CsNbO(SO4)2 (Pnma) by r2SCAN shifted to the HSE06 gap -> a-axis refractive index at 589 nm 1.69, refractive index nb at 589 nm 1.71, refractive index at 589 nm for light polarized along c 1.73
Cl4In2LiNa (P1, triclinic) by r2SCAN+rVV10 shifted to the HSE06 gap -> principal index of refraction at λ = 589 nm with vibration direction 50° from c 2.11, refractive index at 589 nm for light polarized at 48° to a 2.17, refractive index at 589 nm in a direction 8° from the b axis 2.78
BiHO6Se2 (Cc, monoclinic) by r2SCAN+rVV10 shifted to the HSE06 gap -> principal index of refraction at λ = 589 nm with vibration direction 9° from c 1.97, refractive index nb at 589 nm 1.97, principal refractive index at 589 nm (axis close to the bc-plane normal) 2.10
ClLuO4W (P-1, triclinic) by r2SCAN shifted to the HSE06 gap -> refractive index at 589 nm in a direction 47° from the b axis 1.91, principal index of refraction at λ = 589 nm with vibration direction 27° from c 1.97, refractive index at 589 nm in a direction 48° from the b axis 1.98
Cs2Np2Se6Zr (C2/m, monoclinic) by r2SCAN+rVV10 shifted to the HSE06 gap -> refractive index nb at 589 nm 1.76, a-axis refractive index at 589 nm 1.99, refractive index along c* at a wavelength of 589 nm 2.37
CaF5Sb (Cc, monoclinic) by r2SCAN shifted to the HSE06 gap -> principal index of refraction at λ = 589 nm with vibration direction 28° from c 1.53, refractive index at 589 nm for light polarized at 47° to a 1.59, refractive index nb at 589 nm 1.60
F6FeNaNi (P-31c, trigonal) by r2SCAN+U shifted to the HSE06 gap -> refractive index at 589 nm (E ⊥ c) 1.53, refractive index at 589 nm for light polarized along c 1.48
C12H8MnN2O4 (C2/c, monoclinic) by r2SCAN+rVV10 shifted to the HSE06 gap -> refractive index nb at 589 nm 1.63, principal index of refraction at λ = 589 nm with vibration direction 10° from c 1.86, principal refractive index at 589 nm (axis close to the bc-plane normal) 1.95